Task: estimate the DFT-r2SCAN result for rhombohedral Co4MnTe6 in #148 (remark: not the ground state; doubtful).
Answer: unit-cell volume (hexagonal axes) 680.7 Å³ and number of formula units Z 3

Task: estimate the DFT-PBE result for tetragonal Ti2LuLaO6 in #123.
Answer: conventional cell volume (10 atoms) 119.3 Å³

Q: What does DFT-PBEsol give for monoclinic Ga3Al5P2Sb6 in #6?
A: The cell volume V is 428.7 Å³, the number of formula units Z is 1 and the volume per atom is 26.80 Å³.

Q: What does PET-OMAD-S (machine-learned potential) give for orthorhombic Nb3Zr2CN4 in #71?
A: The conventional cell volume (20 atoms) is 223.3 Å³ and the volume per atom is 11.16 Å³.

Task: estimate the DFT-r2SCAN result for monoclinic Pb2BrF3 in #12.
Answer: unit cell volume 492.2 Å³ and number of formula units Z 4

Task: estimate the SevenNet-0 (machine-learned potential) result for ScGaAl2O6 in R3.
Answer: unit-cell volume (hexagonal axes) 292.4 Å³, number of formula units Z 3 and volume per atom 9.746 Å³

Q: What does DFT-r2SCAN give for Ba2SmOsO6 in Fm-3m?
A: The unit cell volume is 608.4 Å³, the number of atoms in the cell is 40 and the volume per atom is 15.21 Å³.

Q: What does DFT-PBEsol give for tetragonal Be2ThGe2 in #139?
A: The cell volume V is 161.5 Å³, the number of atoms in the cell is 10 and the volume per atom is 16.15 Å³.

Task: estimate the DFT-r2SCAN result for monoclinic ZnSeF in #5.
Answer: cell volume V 252.2 Å³ and number of atoms in the cell 12

Q: What does MACE-MPA-0 (machine-learned potential) give for LaCrTeO6 in P-31c?
A: The volume of the unit cell (Z = 2) is 246.8 Å³.

Task: estimate the PET-MAD-S 1.6 (machine-learned potential) result for monoclinic SnGe2 in #12.
Answer: conventional cell volume (24 atoms) 647.5 Å³ and volume per atom 26.98 Å³

Task: estimate the DFT-PBEsol result for monoclinic PtGeSTe in #12.
Answer: cell volume V (Z = 4) 328.6 Å³

Task: estimate the DFT-PBEsol result for tetragonal RbCsH2Cl4 in #97.
Answer: cell volume V (16 atoms) 441.6 Å³

Q: What does rev-vdW-DF2 give for monoclinic CdK3B5O10 in #14?
A: The unit cell volume (Z = 4) is 1040 Å³.

Task: estimate the DFT-r2SCAN result for orthorhombic Ni2In3 in #71.
Answer: unit cell volume (Z = 2) 181.4 Å³

Q: What does DFT-r2SCAN give for orthorhombic CrCoMgS4 in #74?
A: The cell volume V (Z = 4) is 496.4 Å³ and the volume per atom is 17.73 Å³.